First-principles data

Cs3MgTiBr9 in P6322, hexagonal was studied in r2SCAN meta-GGA, where its density equals 4.10 g/cm³, its energy above competing phases equals 14 meV/atom and its cohesive energy equals 3.25 eV/atom.
Within r2SCAN with HSE06 band edges, a Ta_i center in Ca2Ta2O7 in C2/m, monoclinic (at the allowed chemical potentials that minimize its formation energy) is found to have a formation energy with Fermi level at valence band top (charge +3) of -7.08 eV, a formation energy with Fermi level at valence band top (charge +2) of -3.68 eV, a formation energy with Fermi level at valence band top (charge +1) of 0.27 eV and a formation energy with Fermi level at valence band top (charge 0) of 4.53 eV.
NaTbSe2 in R-3m was studied in PBE0, where its largest spin moment on one atom equals 5.904 μB.
the MnZr–a-ZrO2 interface was studied in r2SCAN with HSE06 band edges (remark: a learned potential made the glass; doubtful), where its hole barrier equals 4.216 eV.
The (10-11) surface plane of BaSr2O3 in P-3m1, trigonal (outermost layer half a layer of Ba, subsurface O) was studied in r2SCAN meta-GGA, where its filled surface states above valence top equals 0.11 eV and its tensile surface stress averaged over directions equals 1.2 N/m.
Within r2SCAN+rVV10, YSn2Te4 in Cmcm, orthorhombic is found to have an electrons per atom (filled shells, Te 5p) of 4.4 and a band centre from the Fermi level (filled shells, Te 5p) of -2.54 eV.
Within HSE06 hybrid DFT, BiBO3 in P21/c, monoclinic is found to have a calculated band gap of 4.43 eV.
C6H4ClIO in P21/c, monoclinic was studied in r2SCAN+rVV10, where its electrons per atom (filled shells, C 2p) equals 2.7, its band centre from the valence band top (filled shells, C 2p) equals -5.04 eV, its electrons per atom (filled shells, H 1s) equals 0.6, its band centre from the valence band top (filled shells, H 1s) equals -6.51 eV, its electrons per atom (filled shells, O 2p) equals 4.6 and its band centre from the valence band top (filled shells, O 2p) equals -5.66 eV.